Zr₃TaTe₈ in R3̄m / r2SCAN+rVV10 / unit cell volume (hexagonal axes, 36 atoms) 1106 Å³
GaAl₂B₃N₆ in P3m1 / WC / volume of the unit cell (12 atoms) 100.7 Å³
ZrNb₂WC₄ in R3m / DFT (LDA) / cell volume (hexagonal axes) 266.6 Å³ / number of formula units Z 3 / volume per atom 11.11 Å³
CdTe / DFT-HSE06 / unit cell volume 284.0 Å³ / number of atoms in the cell 8 / volume per atom 35.50 Å³
LaCu₃Pd₄O₁₂ in Im3̄ / DFT-r2SCAN / volume of the unit cell (40 atoms) 428.0 Å³
InSn₂TaO₈ in C2/m / DFT-r2SCAN / unit cell volume (24 atoms) 292.8 Å³ / volume per atom 12.20 Å³
UFe₂B₆ in Immm / DFT-r2SCAN / unit cell volume 159.1 Å³ / number of formula units Z 2
Pb₂TiSnO₆ in P4/mmm / SevenNet-l3i5 (machine-learned potential) / cell volume 132.9 Å³ / number of atoms in the cell 10
Hf₂Ti₆C₅ in R3̄m / DFT-PBEsol / volume of the unit cell (hexagonal axes) 494.0 Å³ / number of formula units Z 3 / volume per atom 12.67 Å³
CrB-type YSi / PET-OMAD-S (machine-learned potential) / volume of the unit cell (Z = 4) 168.4 Å³
ScAg₃GaBi₃ in P3m1 / r2SCAN+rVV10 / volume of the conventional unit cell (80 atoms) 1930 Å³
MnS₂ in P4₂/mnm / DFT-PBEsol / unit-cell volume 93.53 Å³ / number of formula units Z 2
Mn₅FeCo₆ in Cmmm / MEAM (force field) / unit cell volume 273.9 Å³ / number of formula units Z 2
In₂BN₃ in P6₃mc / PET-OMAD-S (machine-learned potential) / unit cell volume 147.5 Å³ / number of atoms in the cell 12
U₄Ni₂C₅ in Pmmm / DFT-r2SCAN / unit-cell volume 150.2 Å³ / number of atoms in the cell 11 / volume per atom 13.65 Å³
Ca3CTe in Pm-3m / PBEsol+D3(BJ) / unit cell volume 116.2 Å³ / number of atoms in the cell 5